Simulation summary

At the the Boltzmann equation for a metal (on r²SCAN's electron-phonon coupling, with PBEsol's spin-orbit correction) level, cubic AuCdSb (F-43m, No. 216) shows an electron mean free path at 300 K of 9.0 nm, a phonon contribution to the electrical resistivity at 300 K at the r2SCAN level, with any spin-orbit coupling (SOC) correction included of 25.49 μΩ·cm, a line resistivity at 8 nm linewidth and 300 K (square cross-section, r2SCAN with any spin-orbit coupling correction) of 46.4 μΩ·cm, a r2SCAN Drude scattering time τ of electrons at 300 K, including any SOC correction of 10.0 fs, a ρ_max/ρ_min over directions (r2SCAN, SOC-corrected where applicable) of 1.00 and a phonon-limited resistivity at 300 K along the most conductive direction (r2SCAN, with any spin-orbit correction) of 25.49 μΩ·cm.